Computed values

We ran AMSET without the carriers' screening of phonons (r2SCAN's bands fitted to HSE06's, with spin-orbit coupling) on chalcopyrite AgGaTe₂ and found that its AMSET-calculated hole mobility μ_h at 600 K is 58 cm2/V·s, its AMSET power factor S²σ at optimal hole doping at 600 K is 18.8 μW/(cm K²), its Seebeck coefficient calculated with AMSET at 600 K and a hole concentration of 10¹⁹ cm⁻³ is 341 uV/K, its dimensionless figure of merit at 600 K, optimized over hole concentration, for an assumed phonon thermal conductivity is 0.63, its hole mobility μ_h at 600 K along the second-highest-mobility axis (AMSET) is 53 cm2/V·s and its 1/τ_POP (holes, pure crystal, 600 K) is 57.0 per ps.
When the (101) surface of SrAg₂ [Imma] (terminated by 2 Ag, with Sr beneath) is calculated with r2SCAN meta-GGA, the surface energy γ is 0.84 J m⁻².
When Ca₂La₂Zn₃ [R3̄m] is calculated with r2SCAN meta-GGA, the E_f is -0.21 eV/atom.
We ran r2SCAN+rVV10 on the (010) surface of SrLaI₄ [C2/c] (terminated by 2 I, with Sr beneath) and found that its mean in-plane tensile surface stress is 0.0 N/m.
We ran HISS on a sheet of GaAlSeS (two layers, turned 180°, Se over Se) and found that its computed bandgap is 2.50 eV.
We ran r2SCAN+D3(BJ) on P substituting for S (next to 3 Ca and 3 Sb) in Ca3Sb2S4Te2 [R-3m] (1 in 16) and found that its cell spin magnetic moment is 1 μ_B and its largest local magnetic moment (spin contribution) is 0.202 μ_B.
We ran r2SCAN + spin-orbit coupling on Sc₂CrVO₆ [R3] and found that its orbital magnetic moment of chromium with spins along c is -0.024 μ_B, its orbital magnetic moment of vanadium with spins along c is -0.023 μ_B, its μ_orb of Cr (spins ∥ a) is -0.024 μ_B and its μ_orb of V (spins ∥ a) is -0.034 μ_B.
When K₃Mg₂CoF₉ [P3̄m1] is calculated with r2SCAN+U, the magnetic polarization J is 0.18 T.
When Pd₂MnAl [P4/mmm] is calculated with r2SCAN meta-GGA, the reflectance at 450 nm is 51 %, the reflectance at 550 nm is 47 %, the reflectance at 633 nm is 48 % and the reflectance at 650 nm is 51 %.
When BaPt₅ [P6/mmm] is calculated with r2SCAN meta-GGA, the λ is 0.31, the relative contribution of the three lowest phonon branches to λ is 28 %, the critical temperature for superconductivity is 0.00 K, the superconducting Tc from anisotropic theory is 0.00 K, the phonon-enhanced Sommerfeld coefficient is 9.4 mJ/(K² mol of formula units) and the electronic density of states N(E_F) for both spin directions is 0.51 per eV per atom.
We ran optB88-vdW on Cs₂HfCl₄Br₂ [C2/m] (+2% biaxial strain in the (100) plane) and found that its computed minimum vertical band gap is 3.661 eV.
We ran r2SCAN meta-GGA on Pd₆CuAl [P4/mmm] and found that its reflectance at 450 nm is 58 %, its reflectance at 550 nm is 65 %, its reflectance at 633 nm is 66 % and its reflectance at 650 nm is 66 %.
When MgIr₂Al₂ [P4/mbm] is calculated with r2SCAN meta-GGA, the volume per atom is 15.1 Å³ per atom.
When LiSr₂Pt₂Al [Ibam] is calculated with r2SCAN meta-GGA, the ρλ figure of merit along the worst transport axis is 59.9 ×10⁻¹⁶ Ω m².
When La4Ni3O10 [Cmce] is calculated with vdW-DF3-opt2 (remark: in its own antiferromagnetic order), the magnetic moment is 0.00 μ_B/atom.
When Sc₄Fe₇Si [P3̄m1] is calculated with r2SCAN meta-GGA, the K_0 is 119 GPa.
We ran r2SCAN meta-GGA on Tb₃Ni₆Al₂ [Im3̄m] and found that its d_NN(Ni–Al) is 2.46 Å and its d_NN(Tb–Ni) is 2.77 Å.
When Cr₃SeI₄Cl₃ [P3m1] is calculated with r2SCAN+rVV10, the volume per atom is 28.3 Å³ per atom.
When CdSnSSe [P6₃mc] is calculated with MS0, the E_onset (α = 10 μm⁻¹) is 1.773 eV, the R at 589 nm is 27.24 %, the refractive index at 589 nm is 2.969, the k at 589 nm is 0.754, the refractive index at 193 nm is 1.973 and the k at 193 nm is 1.825.
We ran r2SCAN meta-GGA on CaCu₂O₄ [Pmna] and found that its K_0 is 90 GPa.
We ran WC on NbMo₃ [Fm3̄m] and found that its E_f is -0.09 eV/atom.
We ran r2SCAN meta-GGA on YZrW4 [F-43m] and found that its E_f is 0.06 eV/atom.
When Mg₂CoNpO₆ [R3] is calculated with r2SCAN+U, the abs(m_spin) on Co (SOC) is 2.58 μ_B, the abs(m_spin) on Np (SOC) is 1.03 μ_B and the total spin moment M_spin with spin–orbit coupling (SOC) is 3.94 μB per formula unit.
We ran r2SCAN+rVV10 on YAuS2 [C2/c] and found that its m_e* (3° from [101]) is 0.21 mₑ, its effective electron mass in the b direction is 0.51 mₑ and its electron effective mass at 21° from the c axis is 0.68 mₑ.